Calculated properties

According to r²SCAN+SOC, cubic VCrMnAl (F4̄3m) has a local orbital moment on V for spin quantisation along the a axis of -0.017 μB, a local orbital moment on Cr for spin quantisation along the a axis of -0.006 μB, a local orbital moment on Mn for spin quantisation along the a axis of 0.012 μB and a local orbital moment on Al for spin quantisation along the a axis of 0.003 μB. At the HSE level, tetragonal LaCuOS (P4/nmm) shows a theoretical smallest direct gap of 2.89 eV and a theoretical energy gap including spin-orbit interaction of 2.89 eV. Experimentally, LaCuOS (P4/nmm) has a band gap of 3.1 eV (ZrCuSiAs type, direct) and a band gap of 3.1 eV (ZrCuSiAs type).